Simulation summary

Calculations on Ca3Ga9Al2 intermetallic (Immm, orthorhombic) with DFT (r2SCAN) yield a states at the Fermi level per eV per atom of its element (Ca 3d) of 0.30, a states at the Fermi level per eV per atom of its element (Ga 4s) of 0.070, a states at the Fermi level per eV per atom of its element (Ga 4p) of 0.25 and a states at the Fermi level per eV per atom of its element (Al 3p) of 0.22.
Calculations on Ag5Au5Ga2 intermetallic (C2/m, monoclinic) with DFT (r2SCAN) yield a states at the Fermi level per eV per atom of its element (Ag 4d) of 0.044, a states at the Fermi level per eV per atom of its element (Au 5d) of 0.084, a states at the Fermi level per eV per atom of its element (Ga 4s) of 0.13 and a states at the Fermi level per eV per atom of its element (Ga 4p) of 0.41.
Calculations on LaIr2Sn4 intermetallic (Pnma, orthorhombic) with DFT (r2SCAN) yield a states at the Fermi level per eV per atom of its element (La 5d) of 0.30, a states at the Fermi level per eV per atom of its element (La 4f) of 0.073, a states at the Fermi level per eV per atom of its element (Ir 5d) of 0.23, a states at the Fermi level per eV per atom of its element (Sn 5s) of 0.031 and a states at the Fermi level per eV per atom of its element (Sn 5p) of 0.17.
With DFT (r2SCAN), we obtain for Mg6PdGa intermetallic (I4/mmm, tetragonal) a states at the Fermi level per eV per atom of its element (Pd 4d) of 0.13, a states at the Fermi level per eV per atom of its element (Ga 4s) of 0.092 and a states at the Fermi level per eV per atom of its element (Ga 4p) of 0.46.
Calculations on Sr2Ca6IrPt (Fm-3m) with DFT (r2SCAN) yield a states at the Fermi level per eV per atom of its element (Sr 4d) of 1.12, a states at the Fermi level per eV per atom of its element (Ca 3d) of 0.40, a states at the Fermi level per eV per atom of its element (Ir 5d) of 0.26 and a states at the Fermi level per eV per atom of its element (Pt 5d) of 0.11.
Calculations on Ba2MgPt4Zn3 intermetallic (P-4m2, tetragonal) with DFT (r2SCAN) yield a states at the Fermi level per eV per atom of its element (Ba 5d) of 0.41, a states at the Fermi level per eV per atom of its element (Pt 5d) of 0.17 and a states at the Fermi level per eV per atom of its element (Zn 3d) of 0.006.
With DFT (r2SCAN), we obtain for La2RhB10 (lanthanum rhodium boride) (Pbam, orthorhombic) a states at the Fermi level per eV per atom of its element (La 5d) of 0.36, a states at the Fermi level per eV per atom of its element (La 4f) of 0.081, a states at the Fermi level per eV per atom of its element (Rh 4d) of 0.39 and a states at the Fermi level per eV per atom of its element (B 2p) of 0.095.
Calculations on Y3Cu2Si4 (yttrium copper silicide) (C2/m, monoclinic) with DFT (r2SCAN) yield a states at the Fermi level per eV per atom of its element (Y 4d) of 0.80, a states at the Fermi level per eV per atom of its element (Cu 3d) of 0.084 and a states at the Fermi level per eV per atom of its element (Si 3p) of 0.14.
Calculations on Ag2CuTeS4 (I-4, tetragonal) with DFT (r2SCAN) yield a states at the Fermi level per eV per atom of its element (Ag 4d) of 0.17, a states at the Fermi level per eV per atom of its element (Cu 3d) of 0.54, a states at the Fermi level per eV per atom of its element (Te 5s) of 0.40, a states at the Fermi level per eV per atom of its element (Te 5p) of 0.058 and a states at the Fermi level per eV per atom of its element (S 3p) of 0.73.
Calculations on Sr6Os2ON6 (R-3, rhombohedral) with DFT (r2SCAN) yield a states at the Fermi level per eV per atom of its element (Sr 4d) of 0.12, a states at the Fermi level per eV per atom of its element (Os 5d) of 0.95, a states at the Fermi level per eV per atom of its element (O 2p) of 0.014 and a states at the Fermi level per eV per atom of its element (N 2p) of 0.29.
With DFT (r2SCAN), we obtain for Ca2Rh5AgSi2 (calcium rhodium silver silicide) (P4/mbm, tetragonal) a states at the Fermi level per eV per atom of its element (Ca 3d) of 0.17, a states at the Fermi level per eV per atom of its element (Rh 4d) of 0.53, a states at the Fermi level per eV per atom of its element (Ag 4d) of 0.096 and a states at the Fermi level per eV per atom of its element (Si 3p) of 0.35.
With DFT (r2SCAN), we obtain for GaAlBi intermetallic (P-1, triclinic) a states at the Fermi level per eV per atom of its element (Ga 4s) of 0.11, a states at the Fermi level per eV per atom of its element (Ga 4p) of 0.26, a states at the Fermi level per eV per atom of its element (Al 3p) of 0.23, a states at the Fermi level per eV per atom of its element (Bi 6s) of 0.052 and a states at the Fermi level per eV per atom of its element (Bi 6p) of 0.35.
Calculations on La3Mg2Pd4 intermetallic (C2/m, monoclinic) with DFT (r2SCAN) yield a states at the Fermi level per eV per atom of its element (La 5d) of 1.08, a states at the Fermi level per eV per atom of its element (La 4f) of 0.083 and a states at the Fermi level per eV per atom of its element (Pd 4d) of 0.14.
With DFT (r2SCAN), we obtain for Mo5Cr3 intermetallic (Cmmm, orthorhombic) a states at the Fermi level per eV per atom of its element (Mo 4d) of 0.46 and a states at the Fermi level per eV per atom of its element (Cr 3d) of 0.46.
With DFT (r2SCAN), we obtain for CrRhP (chromium rhodium phosphide) (Pnma, orthorhombic) a states at the Fermi level per eV per atom of its element (Cr 3d) of 0.17, a states at the Fermi level per eV per atom of its element (Rh 4d) of 0.14 and a states at the Fermi level per eV per atom of its element (P 3p) of 0.064.
Calculations on Pd7ZnAs2 (palladium zinc arsenide) (I4/mmm, tetragonal) with DFT (r2SCAN) yield a states at the Fermi level per eV per atom of its element (Pd 4d) of 0.25, a states at the Fermi level per eV per atom of its element (Zn 3d) of 0.011, a states at the Fermi level per eV per atom of its element (As 4s) of 0.054 and a states at the Fermi level per eV per atom of its element (As 4p) of 0.48.
With DFT (r2SCAN), we obtain for Rh2ZrGe (rhodium zirconium germanide) (Cmcm, orthorhombic) a states at the Fermi level per eV per atom of its element (Rh 4d) of 0.47, a states at the Fermi level per eV per atom of its element (Zr 4d) of 0.52, a states at the Fermi level per eV per atom of its element (Ge 4s) of 0.047 and a states at the Fermi level per eV per atom of its element (Ge 4p) of 0.26.
With DFT (r2SCAN), we obtain for CoAgSn4 (C2/c) a states at the Fermi level per eV per atom of its element (Co 3d) of 0.85, a states at the Fermi level per eV per atom of its element (Ag 4d) of 0.077, a states at the Fermi level per eV per atom of its element (Sn 5s) of 0.084 and a states at the Fermi level per eV per atom of its element (Sn 5p) of 0.34.
With r2SCAN+rVV10, we obtain for Fr2TlBr4 (francium thallium bromide) (I4/mmm, tetragonal) a states at the Fermi level per eV per atom of its element (Tl 6s) of 0.33, a states at the Fermi level per eV per atom of its element (Tl 6p) of 0.048 and a states at the Fermi level per eV per atom of its element (Br 4p) of 0.12.
With r2SCAN+rVV10, we obtain for Zr3SbSe8 (R-3m, rhombohedral) a states at the Fermi level per eV per atom of its element (Zr 4d) of 0.19, a states at the Fermi level per eV per atom of its element (Sb 5s) of 0.37, a states at the Fermi level per eV per atom of its element (Sb 5p) of 0.038 and a states at the Fermi level per eV per atom of its element (Se 4p) of 0.15.
Calculations on LaNi4Ga6 intermetallic (P-6m2, hexagonal) with DFT (r2SCAN) yield a states at the Fermi level per eV per atom of its element (La 5d) of 0.66, a states at the Fermi level per eV per atom of its element (La 4f) of 0.084, a states at the Fermi level per eV per atom of its element (Ni 3d) of 0.61, a states at the Fermi level per eV per atom of its element (Ga 4s) of 0.060 and a states at the Fermi level per eV per atom of its element (Ga 4p) of 0.25.
Calculations on antiperovskite Mn3SnN (Pm-3m) with DFT (r2SCAN) yield a states at the Fermi level per eV per atom of its element (Mn 3d) of 0.35, a states at the Fermi level per eV per atom of its element (Sn 5s) of 0.032, a states at the Fermi level per eV per atom of its element (Sn 5p) of 0.31 and a states at the Fermi level per eV per atom of its element (N 2p) of 0.071.
With DFT (r2SCAN), we obtain for Pa2H2SeS (P-3m1) a states at the Fermi level per eV per atom of its element (Pa 6d) of 0.34, a states at the Fermi level per eV per atom of its element (Pa 5f) of 1.47, a states at the Fermi level per eV per atom of its element (H 1s) of 0.005, a states at the Fermi level per eV per atom of its element (Se 4p) of 0.052 and a states at the Fermi level per eV per atom of its element (S 3p) of 0.026.
With DFT (r2SCAN), we obtain for Y2Rh7P4 (yttrium rhodium phosphide) (Pmn21, orthorhombic) a states at the Fermi level per eV per atom of its element (Y 4d) of 0.38, a states at the Fermi level per eV per atom of its element (Rh 4d) of 0.55 and a states at the Fermi level per eV per atom of its element (P 3p) of 0.26.